Calculated properties

orthorhombic lithium aluminum disulfide (LiAlS2) (Pmc21, No. 26); r2SCAN meta-GGA; unit cell volume: 158.1 Å³; number of formula units Z: 2
orthorhombic Ga3Ag (Cmmm, No. 65); r2SCAN meta-GGA; unit cell volume: 139.8 Å³; number of atoms in the cell: 8
Mg4SSe2Te (Cm); r2SCAN meta-GGA; conventional cell volume: 430.1 Å³; number of formula units Z: 2
Na2MgScF7 (Imma); r2SCAN meta-GGA; conventional cell volume (44 atoms): 568.9 Å³
orthorhombic B4AsSb3 (Amm2, No. 38); DFT (PBEsol); volume of the unit cell (Z = 2): 267.7 Å³
tetragonal AgTa2 (P4/nmm, No. 129); DFT (PBEsol); cell volume V (Z = 2): 103.7 Å³
LiMg3Pt2 (Pn-3m); r²SCAN+rVV10; cell volume: 231.8 Å³; number of atoms in the cell: 12; volume per atom: 19.32 Å³
RbHgBiBr3Cl3 (P1); r2SCAN meta-GGA; volume of the unit cell (Z = 1): 332.3 Å³; volume per atom: 36.92 Å³